r²SCAN predicts that Mg5Hg3 [No. 193] has a unit cell volume of 344.5 Å³ and a number of formula units Z of 2.
PBEsol gives TiCo2 [No. 12] a unit cell volume of 138.3 Å³ and a number of formula units Z of 4.
r²SCAN predicts that beta-thulium disilicate has a unit cell volume (22 atoms) of 276.3 Å³ and a volume per atom of 12.56 Å³.
SCAN predicts that Pd2Ga [No. 62] has a unit cell volume (Z = 4) of 173.2 Å³ and a volume per atom of 14.43 Å³.
HSE06 gives In(OH)3 (indium(III) hydroxide) [No. 148] a unit cell volume (hexagonal axes) of 765.2 Å³, a number of formula units Z of 12 and a volume per atom of 9.110 Å³.
r2SCAN+U gives Mn2V3O8 [No. 8] a unit cell volume (26 atoms) of 299.5 Å³ and a volume per atom of 11.52 Å³.
MACE-MPA-0 (machine-learned potential) predicts that Ti3Co3Ge2Si [No. 174] has a unit cell volume (9 atoms) of 121.9 Å³ and a volume per atom of 13.54 Å³.
TM gives Ni5ZnSe [No. 123] a unit cell volume of 83.21 Å³, a number of formula units Z of 1 and a volume per atom of 11.89 Å³.
PBEsol predicts that Co3Pt [No. 221] has a unit cell volume (4 atoms) of 46.79 Å³ and a volume per atom of 11.70 Å³.
HSE06 gives Ta3W3Ti2 [Immm] a unit cell volume (Z = 2) of 269.5 Å³.
LDA gives Mg2Al3GaO8 [No. 166] a unit cell volume (hexagonal axes, 42 atoms) of 402.5 Å³ and a volume per atom of 9.584 Å³.
r²SCAN predicts that Zn2HgSe3 [No. 24] has a unit cell volume (Z = 4) of 536.7 Å³ and a volume per atom of 22.36 Å³.
r²SCAN predicts that LaNi2Zn [R-3m] has a unit cell volume (hexagonal axes) of 582.8 Å³ and a number of atoms in the cell of 36.
r2SCAN+rVV10 gives PbZrO3 [I4/m] a unit cell volume of 672.7 Å³ and a number of atoms in the cell of 40.
r²SCAN predicts that Pd5SbAs [No. 123] has a unit cell volume of 114.9 Å³ and a number of atoms in the cell of 7.
MACE-MPA-0 (machine-learned potential) predicts that ScIn2BN4 [No. 156] has a unit cell volume (8 atoms) of 106.7 Å³ and a volume per atom of 13.34 Å³.